Computed values

r²SCAN predicts that Ba2AlIrO6 (Fm-3m) has an E_hull of 57 meV/atom, a cohesive energy of 5.57 eV/atom, a DOS at the Fermi level of 0.32 per eV per atom, a γ_bare of 7.5 mJ/(mol K²), a ρ of 7.94 g/cm³ and a formation energy per atom including spin-orbit coupling of -2.407 eV/atom.
r²SCAN gives Ta3V3Rh2 (R32) an E_hull of 26 meV/atom, a cohesive energy of 6.44 eV/atom, a DOS at the Fermi level of 0.47 per eV per atom, a γ_bare of 8.96 mJ/(mol K²), a ρ of 12.3 g/cm³ and a formation energy per atom including spin-orbit coupling of -0.346 eV/atom.
r²SCAN predicts that Ba2ScPt7As3 (I-4m2) has an E_hull of 31 meV/atom, a cohesive energy of 5.29 eV/atom, a DOS at the Fermi level of 0.38 per eV per atom, a γ_bare of 11.7 mJ/(mol K²), a ρ of 12.3 g/cm³ and a formation energy per atom including spin-orbit coupling of -0.912 eV/atom.
r²SCAN predicts that Ti2Nb3B6 (Cmmm) has an E_hull of 19 meV/atom, a cohesive energy of 6.90 eV/atom, a DOS at the Fermi level of 0.20 per eV per atom, a γ_bare of 5.1 mJ/(mol K²) and a ρ of 6.34 g/cm³.
r²SCAN predicts that La2Cu4InAl3 (P-4m2) has an E_hull of 68 meV/atom, a cohesive energy of 4.05 eV/atom, a DOS at the Fermi level of 0.67 per eV per atom, a γ_bare of 15.8 mJ/(mol K²) and a ρ of 6.22 g/cm³.
r²SCAN predicts that SrLaPdPt (Amm2) has an E_hull of 18 meV/atom, a cohesive energy of 4.80 eV/atom, a DOS at the Fermi level of 0.56 per eV per atom, a γ_bare of 5.32 mJ/(mol K²), a ρ of 8.40 g/cm³ and a formation energy per atom including spin-orbit coupling of -0.895 eV/atom.
r²SCAN gives ScMg3Pd3 (R3m) an E_hull of 81 meV/atom, a cohesive energy of 3.69 eV/atom, a DOS at the Fermi level of 0.33 per eV per atom, a γ_bare of 5.46 mJ/(mol K²) and a ρ of 5.73 g/cm³.
r²SCAN gives Sc2CuSi2 (C2/m) an E_hull of 21 meV/atom, a cohesive energy of 5.00 eV/atom, a DOS at the Fermi level of 0.55 per eV per atom, a γ_bare of 6.55 mJ/(mol K²) and a ρ of 4.21 g/cm³.
r2SCAN+rVV10 gives PaZrBr5 (P21/m) an E_hull of 89 meV/atom, a cohesive energy of 4.39 eV/atom, a DOS at the Fermi level of 0.08 per eV per atom, a γ_bare of 1.40 mJ/(mol K²), a ρ of 6.02 g/cm³ and a formation energy per atom including spin-orbit coupling of -1.486 eV/atom.
r²SCAN predicts that FePd5Ga2 (Pbam) has an E_hull of 52 meV/atom, a cohesive energy of 4.32 eV/atom, a DOS at the Fermi level of 0.38 per eV per atom, a γ_bare of 7.28 mJ/(mol K²) and a ρ of 10.47 g/cm³.
r²SCAN predicts that tennantite (Cu12As4S13) has an E_hull of 15 meV/atom, a cohesive energy of 3.62 eV/atom, a DOS at the Fermi level of 0.60 per eV per atom, a γ_bare of 40.9 mJ/(mol K²) and a ρ of 4.70 g/cm³. Measurements on Cu12As4S13 (I-43m) find a density of 4.642 g/cm³ (tetrahedrite, 298 K, X-ray diffraction).
r²SCAN gives Co3Al3Si (R-3m) an E_hull of 93 meV/atom, a cohesive energy of 4.64 eV/atom, a DOS at the Fermi level of 0.36 per eV per atom, a γ_bare of 5.95 mJ/(mol K²) and a ρ of 5.47 g/cm³.
r²SCAN predicts that Sc3IrGa2Al3 (P-62m) has an E_hull of 0.0 meV/atom, a cohesive energy of 4.84 eV/atom, a DOS at the Fermi level of 0.32 per eV per atom, a γ_bare of 6.84 mJ/(mol K²), a ρ of 5.75 g/cm³ and a formation energy per atom including spin-orbit coupling of -0.873 eV/atom.
r2SCAN+rVV10 predicts that Mn5Te8 (C2/m) has an E_hull of 10 meV/atom, a cohesive energy of 3.32 eV/atom, a DOS at the Fermi level of 0.37 per eV per atom, a γ_bare of 11.4 mJ/(mol K²), a ρ of 6.38 g/cm³ and a formation energy per atom including spin-orbit coupling of -0.447 eV/atom.
r²SCAN gives MoPt (Amm2) an E_hull of 77 meV/atom, a cohesive energy of 5.93 eV/atom, a DOS at the Fermi level of 0.71 per eV per atom, a γ_bare of 3.34 mJ/(mol K²), a ρ of 15.88 g/cm³ and a formation energy per atom including spin-orbit coupling of -0.264 eV/atom. In the lab, MoPt (phase not stated) shows a density of 15.7 g/cm³ (approximate).
r²SCAN predicts that Ti2V2Mo3 (R-3m) has an E_hull of 38 meV/atom, a cohesive energy of 5.16 eV/atom, a DOS at the Fermi level of 0.93 per eV per atom, a γ_bare of 15.26 mJ/(mol K²) and a ρ of 7.53 g/cm³.
r²SCAN gives ZrTi5Zn6 (Immm) an E_hull of 38 meV/atom, a cohesive energy of 3.40 eV/atom, a DOS at the Fermi level of 0.27 per eV per atom, a γ_bare of 7.6 mJ/(mol K²) and a ρ of 6.33 g/cm³.
r²SCAN predicts that Ca3Pt2Zn (Pnma) has an E_hull of 32 meV/atom, a cohesive energy of 3.99 eV/atom, a DOS at the Fermi level of 0.38 per eV per atom, a γ_bare of 5.34 mJ/(mol K²), a ρ of 6.68 g/cm³ and a formation energy per atom including spin-orbit coupling of -0.776 eV/atom.
r²SCAN predicts that BaMg5Ga2 (Immm) has an E_hull of 0.0 meV/atom, a cohesive energy of 2.30 eV/atom, a DOS at the Fermi level of 0.40 per eV per atom, a γ_bare of 7.60 mJ/(mol K²) and a ρ of 3.30 g/cm³.
r²SCAN gives Ti2AuSn (I4/mmm) an E_hull of 0.0 meV/atom, a cohesive energy of 4.48 eV/atom, a DOS at the Fermi level of 0.24 per eV per atom, a γ_bare of 2.32 mJ/(mol K²), a ρ of 9.51 g/cm³ and a formation energy per atom including spin-orbit coupling of -0.482 eV/atom.
r²SCAN predicts that Ta5W4Rh (P4/mmm) has an E_hull of 28 meV/atom, a cohesive energy of 7.90 eV/atom, a DOS at the Fermi level of 0.53 per eV per atom, a γ_bare of 12.4 mJ/(mol K²), a ρ of 17.39 g/cm³ and a formation energy per atom including spin-orbit coupling of -0.190 eV/atom.
r²SCAN gives RhPtZnGa (Pmmm) an E_hull of 37 meV/atom, a cohesive energy of 4.51 eV/atom, a DOS at the Fermi level of 0.21 per eV per atom, a γ_bare of 2.04 mJ/(mol K²), a ρ of 12.95 g/cm³ and a formation energy per atom including spin-orbit coupling of -0.636 eV/atom.
r²SCAN gives Y4CuGe8 (Pmm2) an E_hull of 26 meV/atom, a cohesive energy of 4.59 eV/atom, a DOS at the Fermi level of 0.32 per eV per atom, a γ_bare of 9.9 mJ/(mol K²) and a ρ of 6.24 g/cm³.
r²SCAN predicts that Sr2Ag4InGe3 (P-4m2) has an E_hull of 78 meV/atom, a cohesive energy of 3.21 eV/atom, a DOS at the Fermi level of 0.41 per eV per atom, a γ_bare of 9.6 mJ/(mol K²) and a ρ of 6.93 g/cm³.